- Al3CuY8 (P63mc, #186), (10-11) face, outermost layer YAl2, subsurface Y: r2SCAN work function 3.49 eV
- L12 PuPd3 (Pm-3m), (111) surface, 4.7 Å film: r2SCAN work function 4.02 eV
- NTi3Zn (P63/mmc, #194), (10-10) face, 19.6 Å film: LDA work function 4.35 eV
- La2Tc2U (P4/mbm, #127), (001) face: r2SCAN+rVV10 work function 2.72 eV
- InPt (C2/m, #12), (51-1) face: r2SCAN work function 4.58 eV
- CoPTa4 (P4/mcc, #124), (100) face, outermost layer a half layer of P, subsurface Ta: r2SCAN work function 4.33 eV
- CaSb4V3 (Fmmm, #69), (111) face, outermost layer Sb, subsurface Ca, Sb and V: r2SCAN work function 3.86 eV
- BaBi2 (P21/m, #11), (10-2) face, outermost layer Bi, subsurface BaBi: r2SCAN+rVV10 work function 3.19 eV
- NiRe (P4/mmm, #123), (100) face: r2SCAN work function 4.83 eV
- AuCuSn2 (R-3, #148), (11-20) face, 11.0 Å film: HSE06 work function 4.42 eV
- NbIr3 (Pm-3m), (111) surface, ending in NbIr3 over NbIr3: r2SCAN work function 5.26 eV
- SnGeSe4, Bi substituting for Sn in a sheet, 1 in 4: EV93 work function 5.47 eV
- Ag2Au5Cu (I4/mmm, #139), (100) face, 10.0 Å film: r2SCAN work function 4.74 eV
- divanadium carbide (V2C) (Pbcn, #60), (110) face: r2SCAN work function 3.11 eV
- MgPd3Sn (C2/c, #15), (110) face: r2SCAN work function 4.39 eV
- BCo6Ge2 (Amm2, #38), (031) face, outermost layer Co, subsurface Co and Co: r2SCAN work function 4.37 eV
- CaIn4Rh (Pmma, #51), (012) face: r2SCAN work function 4.00 eV
- Pt3Ni5 (R3m), (11-20) surface, 6.6 Å film: r2SCAN work function 4.75 eV
- Cu4InMn (P63mc, #186), (10-11) face, outermost layer a half layer of Cu, subsurface 2 Cu and In: r2SCAN work function 4.37 eV
- Mg3Pd6Sn (P4/mmm), (113) surface: PBEsol work function 4.15 eV
- Au2CaZn3 (P6/mmm, #191), (30-31) face: r2SCAN work function 3.77 eV
- MnCu7 (Fm-3m), (110) surface, ending in 4 Cu over MnCu3: r2SCAN work function 4.54 eV
- AuMgSb, slab model of the (110) surface, about 11 Å thick (on the ordered crystal's own axes), with Zn for the outermost Mg: r2SCAN work function 4.39 eV
- Pt3W (I4/mmm, #139), (112) face: r2SCAN work function 5.37 eV